Simulation summary

Calculations on dinickel phosphide (Fm-3m) with DFT (r2SCAN) yield a cell volume V (12 atoms) of 140.8 Å³.
With hybrid DFT (HSE06), we obtain for Pd8InSn2 (C2/m) a cell volume V (22 atoms) of 360.6 Å³.
Calculations on Zr4C2TeSe (P-6m2) with N12 yield a cell volume V of 131.9 Å³ and a number of formula units Z of 1.
With hybrid DFT (HSE06), we obtain for Al2LaScSi2 (P-3m1) a cell volume V of 121.2 Å³ and a number of formula units Z of 1.
With MACE-MPA-0 (machine-learned potential), we obtain for AlTi2O (P63/mmc) a cell volume V (Z = 2) of 103.3 Å³.
With DFT (LDA), we obtain for CoMoN2 (P63mc) a cell volume V of 75.62 Å³ and a number of formula units Z of 2.
With r2SCAN+rVV10, we obtain for SnZrO4 (Cmmm) a cell volume V of 149.4 Å³, a number of formula units Z of 2 and a volume per atom of 12.45 Å³.
Calculations on Ga3La2Ge (Pmm2) with PET-MAD-S 1.6 (machine-learned potential) yield a cell volume V of 140.7 Å³, a number of formula units Z of 1 and a volume per atom of 23.44 Å³.
Calculations on RhSBr (F-43m) with DFT (r2SCAN) yield a cell volume V of 1099 Å³ and a number of formula units Z of 16.
Calculations on In2Sc2YN5 (R-3m) with DFT (PBEsol) yield a cell volume V (hexagonal axes, 30 atoms) of 370.4 Å³.
With r2SCAN+U, we obtain for Ti3Mn2O8 (C2/m) a cell volume V of 295.1 Å³ and a number of formula units Z of 2.
With DFT (PBE), we obtain for MnSc4Si4 (C2/m) a cell volume V of 627.1 Å³ and a number of formula units Z of 4.
With hybrid DFT (HSE06), we obtain for CsSbO(OH)4 (I222) a cell volume V (Z = 2) of 254.5 Å³.
Calculations on CuBiTe2 (R-3m) with hybrid DFT (HSE06) yield a cell volume V (hexagonal axes) of 324.5 Å³ and a number of formula units Z of 3.
Calculations on CdPb3Se2Te2 (R3m) with PET-MAD-S 1.6 (machine-learned potential) yield a cell volume V (hexagonal axes) of 948.3 Å³ and a number of formula units Z of 3.
Calculations on Al2In2NSb3 (Pmm2) with PET-OMat-S (machine-learned potential) yield a cell volume V (8 atoms) of 214.7 Å³.
Calculations on CdCu2GeS2Te2 (C2) with DFT (PBEsol) yield a cell volume V of 376.3 Å³, a number of atoms in the cell of 16 and a volume per atom of 23.52 Å³.
With hybrid DFT (HSE06), we obtain for copper germanium sulfide (C2221) a cell volume V (24 atoms) of 447.4 Å³.
With DFT (r2SCAN), we obtain for NiAgS2 (R-3m) a cell volume V (hexagonal axes) of 213.6 Å³ and a number of formula units Z of 3.
Calculations on BaTiO3 (P63/mmc) with DFT (r2SCAN) yield a cell volume V of 271.8 Å³ and a number of atoms in the cell of 20.
Calculations on Zr2SiAs3 (Pmc21) with DFT (r2SCAN) yield a cell volume V (Z = 2) of 223.1 Å³.
Calculations on AgHfGe2 (P4/nmm) with DFT (PBEsol) yield a cell volume V (8 atoms) of 138.4 Å³.
With DFT (LDA), we obtain for SiGe3 (P-4m2) a cell volume V (4 atoms) of 87.31 Å³.
Calculations on Zr2PbP (P63/mmc) with DFT (PBEsol) yield a cell volume V of 169.0 Å³ and a number of atoms in the cell of 8.
With MACE-MPA-0 (machine-learned potential), we obtain for WGeSi (C2/m) a cell volume V (Z = 4) of 172.2 Å³ and a volume per atom of 14.35 Å³.
Calculations on ordered Sc0.5In0.5N (C2/m) with DFT (r2SCAN) yield a cell volume V of 290.5 Å³, a number of atoms in the cell of 24 and a volume per atom of 12.11 Å³.
Calculations on GaIn3Co8Fe4 (Pm-3m) with MACE-MPA-0 (machine-learned potential) yield a cell volume V of 207.2 Å³, a number of formula units Z of 1 and a volume per atom of 12.95 Å³.
Calculations on Cd2Hg (Cmmm) with DFT (r2SCAN) yield a cell volume V of 275.6 Å³ and a number of formula units Z of 4.
With DFT (r2SCAN), we obtain for MgCa7SeSTe6 (Pm) a cell volume V of 584.8 Å³ and a number of formula units Z of 1.
With PET-MAD-S 1.6+D3(BJ) (machine-learned potential), we obtain for chalcopyrite lithium indium selenide a cell volume V (Z = 4) of 410.8 Å³ and a volume per atom of 25.67 Å³.
Calculations on ThIr2 (Fd-3m) with AM05 yield a cell volume V (24 atoms) of 439.8 Å³ and a volume per atom of 18.32 Å³.
With DFT (r2SCAN), we obtain for K3VO4 (P21/m) a cell volume V of 289.0 Å³ and a number of atoms in the cell of 16.